Calculated properties

Compound, Symmetry, System, Functional, Remark, Result, experiment
orthorhombic Ni₂CuAgSn₂, Amm2, -, PBEsol+DMFT, -, Sommerfeld coefficient 7.638 mJ/(mol K²), -
hexagonal Ca₃WN₃, P6₃/m, -, r2SCAN, -, formation energy relative to the convex hull 73 meV/atom; E_coh 5.12 eV per atom; density of states at the Fermi level 0.27 per eV per atom; γ_band 4.48 mJ/(mol K²); theoretical density 4.57 g cm⁻³; formation energy with SOC -1.028 eV per atom, -
orthorhombic CaZnIn₂, Cmcm, -, r2SCAN, -, formation energy relative to the convex hull 75 meV/atom; E_coh 2.48 eV per atom; density of states at the Fermi level 0.32 per eV per atom; γ_band 3.04 mJ/(mol K²); theoretical density 5.89 g cm⁻³, -
cubic MgCoIrGa, F4̄3m, -, r2SCAN, -, formation energy relative to the convex hull 86 meV/atom; E_coh 4.41 eV per atom; density of states at the Fermi level 0.24 per eV per atom; γ_band 2.28 mJ/(mol K²); theoretical density 10.54 g cm⁻³; formation energy with SOC -0.292 eV per atom, -
monoclinic Ti₃C₂O, C2/m, -, PBEsol+DMFT, -, Sommerfeld coefficient 5.868 mJ/(mol K²), -
monoclinic Ni₃Cu₂Zn₄, C2/m, -, r2SCAN, -, formation energy relative to the convex hull 54 meV/atom; E_coh 3.22 eV per atom; density of states at the Fermi level 0.40 per eV per atom; γ_band 8.55 mJ/(mol K²); theoretical density 8.84 g cm⁻³, -
trigonal Nb₂W₂CN₃, P3m1, -, PBEsol+DMFT, -, Sommerfeld coefficient 5.272 mJ/(mol K²), -
triclinic Zr₃VSi₄C₈, P1, -, PBEsol+DMFT, -, Sommerfeld coefficient 8.05 mJ/(mol K²), -
tetragonal Fe₅Ir₄, I4/mmm, [110]–[001] shear strain: +2.4%, PBEsol+DMFT, not the ground state, Sommerfeld coefficient 62.343 mJ/(mol K²), -
Y3Cu7Zn2, R-3m, -, r2SCAN, -, formation energy relative to the convex hull 39 meV/atom; E_coh 3.78 eV per atom; density of states at the Fermi level 0.54 per eV per atom; γ_band 15.1 mJ/(mol K²); theoretical density 7.29 g cm⁻³, -
TaFe3Ni12, P4/mmm, -, r2SCAN, -, formation energy relative to the convex hull 20 meV/atom; E_coh 5.02 eV per atom; density of states at the Fermi level 0.55 per eV per atom; γ_band 20.6 mJ/(mol K²); theoretical density 9.79 g cm⁻³; formation energy with SOC -0.164 eV per atom, -
hexagonal Gd₃OsAl₃Ge₂, P6̄2m, -, r2SCAN, -, formation energy relative to the convex hull 0.0 meV/atom; E_coh 5.09 eV per atom; density of states at the Fermi level 0.23 per eV per atom; γ_band 4.77 mJ/(mol K²); theoretical density 8.10 g cm⁻³; formation energy with SOC -0.792 eV per atom, -
trigonal YAl₂Si₂, P3̄m1, -, r2SCAN with the coupling to phonons, -, "r2SCAN electronic specific heat coefficient γ, including any spin-orbit correction 4.63 mJ/(mol K²)", "Sommerfeld coefficient = 5.9 mJ/(mol K²) (CaAl2Si2 type, polycrystal, sample contains up to 5% Al impurity, relaxation calorimetry)"
cubic AgPt₄Te₈, F4̄3m, -, r2SCAN+rVV10, -, formation energy relative to the convex hull 59 meV/atom; E_coh 4.00 eV per atom; density of states at the Fermi level 0.33 per eV per atom; γ_band 10.1 mJ/(mol K²); theoretical density 8.84 g cm⁻³; formation energy with SOC -0.309 eV per atom, -
rhombohedral Ti₂PdC, R3̄m, -, r2SCAN, -, formation energy relative to the convex hull 40 meV/atom; E_coh 6.04 eV per atom; density of states at the Fermi level 0.67 per eV per atom; γ_band 6.32 mJ/(mol K²); theoretical density 6.78 g cm⁻³, -
Li10PbSi2O10, C2/m, -, r2SCAN, -, phonon entropy Sph(50 K) 21 J/(mol K); phonon entropy Sph(100 K) 76 J/(mol K); phonon entropy Sph(200 K) 218 J/(mol K); phonon entropy Sph(298 K) 359 J/(mol K); phonon entropy Sph(600 K) 683 J/(mol K); phonon entropy Sph(1000 K) 957 J/(mol K), -
orthorhombic Ba₃Pt₂Bi₃, Cmcm, -, r2SCAN+rVV10, -, formation energy relative to the convex hull 36 meV/atom; E_coh 4.22 eV per atom; density of states at the Fermi level 0.37 per eV per atom; γ_band 6.96 mJ/(mol K²); theoretical density 9.54 g cm⁻³; formation energy with SOC -0.862 eV per atom, -
tetragonal Ti₄TaRu₅, P4/mmm, -, r2SCAN, -, formation energy relative to the convex hull 9 meV/atom; E_coh 6.57 eV per atom; density of states at the Fermi level 0.30 per eV per atom; γ_band 7.1 mJ/(mol K²); theoretical density 9.94 g cm⁻³; formation energy with SOC -0.756 eV per atom, -
BaAg3, Pmmn, -, r2SCAN, -, formation energy relative to the convex hull 46 meV/atom; E_coh 2.84 eV per atom; density of states at the Fermi level 0.38 per eV per atom; γ_band 3.60 mJ/(mol K²); theoretical density 7.07 g cm⁻³, -
orthorhombic Pd₈Bi₂S, Immm, -, r2SCAN, -, formation energy relative to the convex hull 65 meV/atom; E_coh 3.87 eV per atom; density of states at the Fermi level 0.48 per eV per atom; γ_band 12.4 mJ/(mol K²); theoretical density 11.49 g cm⁻³; formation energy with SOC -0.161 eV per atom, -
monoclinic CuGe₁₃Si₁₇P, Pm, -, r2SCAN, -, formation energy relative to the convex hull 47 meV/atom; E_coh 4.26 eV per atom; density of states at the Fermi level 0.07 per eV per atom; γ_band 5.4 mJ/(mol K²); theoretical density 3.77 g cm⁻³, -
rhombohedral ordered Sr₀.₈Ca₀.₂O, R3̄m, -, "a learned potential, harmonic, on a structure that the potential relaxed and DFT didn't", -, MLIP ratio of the top to the bottom of the first phonon gap (1 if gapless) 1; EZP (ML potential) 44.9 meV/atom; MLIP vibrational entropy S_vib at 298 K 50.6 J/(mol K), -
Gd4Hf3O12, P-1, -, r2SCAN, -, phonon entropy Sph(50 K) 30 J/(mol K); phonon entropy Sph(100 K) 108 J/(mol K); phonon entropy Sph(200 K) 272 J/(mol K); phonon entropy Sph(298 K) 408 J/(mol K); phonon entropy Sph(600 K) 699 J/(mol K); phonon entropy Sph(1000 K) 933 J/(mol K), -
LuGaN2, Pna21, -, "r2SCAN, harmonic, at constant volume", -, isochoric heat capacity at 298 K from r2SCAN harmonic lattice dynamics 76.0 J/(mol K), -
rhombohedral Ce₂ON, R3̄m, -, r2SCAN, -, formation energy relative to the convex hull 0.0 meV/atom; E_coh 6.34 eV per atom; density of states at the Fermi level 0.71 per eV per atom; γ_band 6.72 mJ/(mol K²); theoretical density 7.97 g cm⁻³, -
monoclinic La₂Ni₂O₅, C2/c, -, r2SCAN+U, -, Cv(50 K) 35.1 J/(mol K); Cv(100 K) 88.2 J/(mol K); Cv(200 K) 153.0 J/(mol K); Cv(298 K) 183.6 J/(mol K); Cv(600 K) 212.4 J/(mol K); Cv(1000 K) 219.6 J/(mol K), -
monoclinic NbV₂Pd₆, C2/m, -, r2SCAN, -, formation energy relative to the convex hull 63 meV/atom; E_coh 4.78 eV per atom; density of states at the Fermi level 0.40 per eV per atom; γ_band 8.55 mJ/(mol K²); theoretical density 10.16 g cm⁻³, -
trigonal Ba₃MgZn₈, P3m1, -, r2SCAN, -, formation energy relative to the convex hull 118 meV/atom; E_coh 1.74 eV per atom; density of states at the Fermi level 0.38 per eV per atom; γ_band 10.7 mJ/(mol K²); theoretical density 5.64 g cm⁻³, -
trigonal ZrMoSe₃Te, P3m1, -, PBEsol+DMFT, -, Sommerfeld coefficient 4.914 mJ/(mol K²), -
FeZn2, I41/amd, -, PBEsol+DMFT, -, Sommerfeld coefficient 49.56 mJ/(mol K²), -
cubic Fe₁₃Ge₃, Pm3̄m, -, r2SCAN, -, phonon entropy Sph(50 K) 32 J/(mol K); phonon entropy Sph(100 K) 128 J/(mol K); phonon entropy Sph(200 K) 320 J/(mol K); phonon entropy Sph(298 K) 461 J/(mol K); phonon entropy Sph(600 K) 728 J/(mol K); phonon entropy Sph(1000 K) 928 J/(mol K), -
MgTi5Co4, P4/mmm, -, r2SCAN, -, formation energy relative to the convex hull 56 meV/atom; E_coh 4.67 eV per atom; density of states at the Fermi level 0.54 per eV per atom; γ_band 12.7 mJ/(mol K²); theoretical density 5.68 g cm⁻³, -